orthorhombic Nb2AuC [Cmcm, No. 63] by DFT-HSE06 => unit cell volume (Z = 4) 236.9 Å³
trigonal MgCd3Zn2O6 [P3m1, No. 156] by MACE-MPA-0 (machine-learned potential) => unit cell volume 349.7 Å³, number of atoms in the cell 24
monoclinic NbWS4 [Pm, No. 6] by PBE+D3(BJ) => unit cell volume 106.6 Å³, number of formula units Z 1
monoclinic Na6Ca(SO4)4 [P21/c, No. 14] by r²SCAN+rVV10 => unit cell volume 679.9 Å³, number of formula units Z 2
trigonal Cs2ThI6 [P-3m1, No. 164] by r²SCAN+rVV10 => unit cell volume 419.9 Å³, number of atoms in the cell 9
G-phase MnAl12 by DFT-r2SCAN => unit cell volume (Z = 2) 414.7 Å³
orthorhombic Nb3N5 [Cmcm, No. 63] by DFT-PBEsol => unit cell volume 405.2 Å³, number of atoms in the cell 32
monoclinic Zn16CrHf7O32 [C2/m, No. 12] by DFT-r2SCAN => unit cell volume (Z = 2) 1398 Å³, volume per atom 12.48 Å³
tetragonal Sr9HO8 [I4/mmm, No. 139] by r²SCAN+rVV10 => unit cell volume 613.1 Å³, number of atoms in the cell 36
cubic FePd [Pm-3m, No. 221] by DFT-PBEsol (remark: not the ground state) => unit cell volume (Z = 1) 26.96 Å³
CoCu6 [R-3] by EAM (force field) => unit cell volume (hexagonal axes) 246.3 Å³, number of atoms in the cell 21, volume per atom 11.73 Å³
antiperovskite Li3SeH by DFT-PBEsol => unit cell volume 60.38 Å³, number of atoms in the cell 5, volume per atom 12.08 Å³
rhombohedral ordered BSe0.25S0.75 [R-3m, No. 166] by DFT-r2SCAN => unit cell volume (hexagonal axes) 727.7 Å³, number of atoms in the cell 48, volume per atom 15.16 Å³
tetragonal Al4NP2As [P-4m2, No. 115] by DFT-r2SCAN => unit cell volume (8 atoms) 142.8 Å³
rhombohedral WB2 [R-3m, No. 166] by DFT-r2SCAN => unit cell volume (hexagonal axes) 85.83 Å³, number of formula units Z 3
rhombohedral CdHg6Se3Te4 [R3m, No. 160] by DFT (LDA) => unit cell volume (hexagonal axes) 1315 Å³, number of atoms in the cell 42
trigonal BiSnTe [P-3m1, No. 164] by r²SCAN+rVV10 => unit cell volume (12 atoms) 405.1 Å³
rhombohedral Rb3K3HgBr8 [R-3m, No. 166] by r²SCAN+rVV10 => unit cell volume (hexagonal axes) 1742 Å³, number of formula units Z 3
monoclinic Mg2Zn4S2Te3Se [C2, No. 5] by DFT-r2SCAN => unit cell volume (Z = 2) 615.3 Å³
trigonal MgHg5Se4Te2 [P31m, No. 157] by DFT-r2SCAN => unit cell volume 371.2 Å³, number of atoms in the cell 12
cubic Rb2BiAsO6 [Fm-3m, No. 225] by DFT-r2SCAN => unit cell volume (40 atoms) 538.5 Å³
wurtzite BeO [P63mc] by PBE+D3(BJ) => unit cell volume (4 atoms) 27.35 Å³
alpha-quartz GeO2 by SevenNet-l3i5 (machine-learned potential) => unit cell volume (Z = 3) 129.7 Å³
zinc-blende AlP by DFT-PBEsol => unit cell volume (Z = 4) 164.2 Å³